[r²SCAN+rVV10] C4H7Cl3O in P21/c, monoclinic: theoretical least direct gap = 3.91 eV
[r2SCAN] Ba2Ga7Al in P-4m2, tetragonal: quadrupole coupling size (Al) = 7.38 MHz, highest NQR line (Al) = 2.21 MHz
[r²SCAN+rVV10] K2Sc2ZrTe6 in C2/m: quadrupole coupling size (Sc) = 4.06 MHz, highest NQR line (Sc) = 0.869 MHz, field gradient Vzz (Zr) = -1.45 ×10²¹ V/m², field gradient's asymmetry (Zr) = 0.44, quadrupole coupling size (Zr) = 6.15 MHz, highest NQR line (Zr) = 1.78 MHz
[r2SCAN] Dy2Te4O11 in C2/c, monoclinic: mean Bader basin volume (Dy) = 12.9 Å³, mean Bader basin volume (Te) = 17.4 Å³, mean Bader basin volume (O) = 13.7 Å³